Q: What does r2SCAN give for orthorhombic KLiBa2B12Se2 (C2221)?
A: The unit cell volume is 1014 Å³, the number of formula units Z is 4 and the volume per atom is 14.09 Å³.

Q: What does PET-OMat-S (machine-learned potential) give for CoNiPCl (P3m1)?
A: The unit cell volume is 62.44 Å³ and the number of atoms in the cell is 4.

Task: estimate the MACE-MPA-0 (machine-learned potential) result for cubic RbCdCl3 (Pm-3m).
Answer: unit cell volume (5 atoms) 148.4 Å³ and volume per atom 29.67 Å³

Q: What does PBE give for AgMo3 (P4/mmm)?
A: The unit cell volume (4 atoms) is 65.22 Å³.

Q: What does PBEsol give for monoclinic TaAs2 (C2/m)?
A: The unit cell volume is 212.3 Å³, the number of formula units Z is 4 and the volume per atom is 17.69 Å³.

Task: estimate the HSE06 result for monoclinic NiPtCu2 (C2/m) (remark: doubtful).
Answer: unit cell volume (8 atoms) 103.6 Å³

Q: What does PBE give for trigonal CoCuAl (P3m1)?
A: The unit cell volume (Z = 1) is 37.44 Å³ and the volume per atom is 12.48 Å³.

Task: estimate the r²SCAN+rVV10 result for K2AgNbS4 (Fddd).
Answer: unit cell volume 1724 Å³, number of atoms in the cell 64 and volume per atom 26.93 Å³

Task: estimate the PET-OMAD-S+D3(BJ) (machine-learned potential) result for rhombohedral Sn2GeSe6 (R-3).
Answer: unit cell volume (hexagonal axes) 602.1 Å³ and number of atoms in the cell 27

Task: estimate the PBE result for monoclinic YInScAlN4 (Cm).
Answer: unit cell volume (Z = 2) 236.2 Å³

Q: What does WC give for triclinic Zn2Cd2SeS3 (P1)?
A: The unit cell volume is 174.3 Å³ and the number of formula units Z is 1.

Q: What does HSE06 give for RbK2NaCl4 (P2/m)?
A: The unit cell volume is 248.3 Å³ and the number of formula units Z is 1.

Task: estimate the r2SCAN result for orthorhombic Sr3Zn2Al2 (Immm).
Answer: unit cell volume (14 atoms) 415.4 Å³

Q: What does r2SCAN give for cubic Mn3SnC (Pm-3m)?
A: The unit cell volume (5 atoms) is 68.50 Å³.

Q: What does r²SCAN+rVV10 give for tetragonal BaNiGeO (P4/nmm)?
A: The unit cell volume is 140.5 Å³ and the number of atoms in the cell is 8.

Q: What does r2SCAN give for monoclinic KNaSi2 (C2/c)?
A: The unit cell volume is 921.3 Å³ and the number of formula units Z is 8.

Q: What does PBEsol give for TaNb3As4P4 (P1)?
A: The unit cell volume is 200.9 Å³ and the number of formula units Z is 1.

Task: estimate the PBEsol result for orthorhombic Ti3Ta2NbW3Al3 (Imm2).
Answer: unit cell volume (24 atoms) 385.9 Å³

Task: estimate the SevenNet-l3i5 (machine-learned potential) result for Pd2InAl (P4/mmm).
Answer: unit cell volume 66.22 Å³ and number of atoms in the cell 4

Task: estimate the r2SCAN result for monoclinic LuNiC2 (Cm).
Answer: unit cell volume 182.6 Å³ and number of formula units Z 4

Task: estimate the r2SCAN result for rhombohedral SrTi2H6 (R-3m).
Answer: unit cell volume (hexagonal axes, 54 atoms) 514.1 Å³

Task: estimate the PBE result for Mn2Rh2Ir (I4/mmm).
Answer: unit cell volume (10 atoms) 134.5 Å³

Q: What does r²SCAN+D3(BJ) give for hexagonal Ti4Zn3 (P6/mmm)?
A: The unit cell volume (Z = 1) is 105.1 Å³.

Q: What does PET-MAD-S 1.6 (machine-learned potential) give for body-centered tetragonal ZnO?
A: The unit cell volume is 98.45 Å³, the number of formula units Z is 4 and the volume per atom is 12.31 Å³.

Task: estimate the HSE06+D3 result for monoclinic MgGeO3 (P21/m).
Answer: unit cell volume 121.3 Å³ and number of formula units Z 2

Task: estimate the r2SCAN result for La3Ga2Si3 (Cmcm).
Answer: unit cell volume 757.1 Å³ and number of atoms in the cell 32

Q: What does LDA give for rhombohedral Hg2PBr (R3m)?
A: The unit cell volume (hexagonal axes, 12 atoms) is 332.4 Å³.

Q: What does HSE06+D3 give for tetragonal NaPbIF2 (I4mm)?
A: The unit cell volume (10 atoms) is 211.1 Å³.

Task: estimate the r2SCAN result for orthorhombic MnRuCu3As (Cmcm).
Answer: unit cell volume (144 atoms) 1960 Å³

Q: What does r²SCAN+rVV10 give for orthorhombic Cu2InGaSe2S2 (Fmm2)?
A: The unit cell volume (32 atoms) is 676.5 Å³.

Task: estimate the r2SCAN result for tetragonal Mn2VGe (P4/mmm).
Answer: unit cell volume (Z = 1) 56.32 Å³

Task: estimate the SevenNet-0 (machine-learned potential) result for tetragonal Cs3CoBr5 (I4/mcm).
Answer: unit cell volume (36 atoms) 1495 Å³